* NiRh2S4 [Fd-3m]: r2SCAN meta-GGA net moment 0.00 μB/formula unit
* cubic Al5Cu3 [No. 216]: r2SCAN meta-GGA net moment 0.00 μB/formula unit
* Fe2SiO4 [Pnma]: r2SCAN meta-GGA net moment 0.00 μB/formula unit
* trigonal SnNiCoSb [No. 156]: r2SCAN meta-GGA net moment 0.00 μB/formula unit
* rhombohedral SnIn4MnSe8 [No. 160]: r2SCAN+rVV10 net moment 4.84 μB/formula unit
* tetragonal Au2Fe3 [No. 123]: rev-vdW-DF2 (remark: another spin order may be lower) net moment 8.06 μB/formula unit
* orthorhombic BiSrF6 [No. 67]: r2SCAN meta-GGA net moment 0.00 μB/formula unit
* orthorhombic Pd3VZr2Si3 [No. 38]: RPBE (remark: another spin order may be lower) net moment 0.89 μB/formula unit
* LaIrTe [F-43m]: r2SCAN meta-GGA net moment 0.00 μB/formula unit
* tetragonal Sn2ZnLa5 [No. 140]: r2SCAN meta-GGA net moment 1.05 μB/formula unit
* rhombohedral PtCo2Ir [No. 166]: r2SCAN meta-GGA net moment 4.90 μB/formula unit
* trigonal GaNiCuF6 [No. 150]: PBE+U (remark: another spin order may be lower) net moment 2.02 μB/formula unit
* rhombohedral FeTi6C7 [No. 148]: r2SCAN meta-GGA net moment 0.00 μB/formula unit
* cubic perovskite barium ruthenate: DFT-LDA net moment 0.93 μB/formula unit
* monoclinic perfluoropentacene [No. 12]: r2SCAN+rVV10 net moment 0.00 μB/formula unit
* monoclinic In16PbSe7S16 [No. 5]: HSE06 hybrid DFT net moment 0.00 μB/formula unit
* orthorhombic TbAsTe [No. 62]: r2SCAN meta-GGA (remark: 4f moments left out) net moment 0.00 μB/formula unit
* cubic MgCa3 [No. 221]: r2SCAN+rVV10 net moment 0.00 μB/formula unit
* cubic Sn2Ca6NF [No. 225]: HSE06 hybrid DFT net moment 0.00 μB/formula unit
* HfV2O6 [P42/mnm]: r2SCAN+U net moment 2.00 μB/formula unit
* orthorhombic FeLiCl4 [No. 65]: DFT (PBEsol) (remark: doubtful: it relaxed to a cell whose proportions differ from the given one's by over 8%) net moment 0.00 μB/formula unit
* HFeO2 [Cm]: vdW-DF-C09 net moment 0.00 μB/formula unit
* cubic BiSrNa [No. 216]: DFT (PBE) net moment 0.00 μB/formula unit
* tetragonal SnZn2Zr2 [No. 83]: r2SCAN meta-GGA net moment 0.00 μB/formula unit